DFT results

| formula | space group | system | theory | result |
|---|---|---|---|---|
| W3.75V1.25Si3 | I4/mcm | random solid solution | DFT (r2SCAN) | mixing energy -33.7 meV/atom; interaction parameter -0.288 eV per shared site; density 12.48 g/cm³; volume above Vegard's law 0.1 % |
| Ni0.5Mn0.5O | Fm-3m | random solid solution | r²SCAN+U | mixing energy 11.4 meV/atom; interaction parameter 0.091 eV per shared site; density 6.03 g/cm³ |
| CuAl0.75Ga0.25S2 | I-42d | random solid solution | DFT (r2SCAN) | mixing energy 0.5 meV/atom; interaction parameter 0.011 eV per shared site; density 3.73 g/cm³; volume above Vegard's law 0.0 % |
| V0.733W0.267B | Cmcm | random solid solution | DFT (r2SCAN) | mixing energy -33.0 meV/atom; interaction parameter -0.338 eV per shared site; density 8.62 g/cm³; volume above Vegard's law 0.5 % |
| Hg0.255Mg0.745S | F-43m | random solid solution | r²SCAN+rVV10 | mixing energy 3.5 meV/atom; interaction parameter 0.037 eV per shared site; density 3.62 g/cm³; volume above Vegard's law -0.2 % |
| SrZr0.25Ru0.75O3 | Pnma | random solid solution | DFT (r2SCAN) | mixing energy 0.1 meV/atom; interaction parameter 0.003 eV per shared site; net spin moment 0.30 μB/atom; density 6.19 g/cm³; volume above Vegard's law 0.0 % |
| Au0.254Rh0.746 | Fm-3m | random solid solution | DFT (r2SCAN) | mixing energy 134.9 meV/atom; interaction parameter 0.712 eV per shared site; density 14.36 g/cm³; volume above Vegard's law 0.2 % |
| Y3Ga0.5Al0.5C | Pm-3m | random solid solution | DFT (r2SCAN) | mixing energy -0.8 meV/atom; interaction parameter -0.015 eV per shared site; density 4.71 g/cm³; volume above Vegard's law -0.1 % |
| Mg0.75Cu0.25WO4 | P2/c | random alloy | DFT (r2SCAN) | mixing energy 5.9 meV/atom; interaction parameter 0.188 eV per shared site; density 7.15 g/cm³ |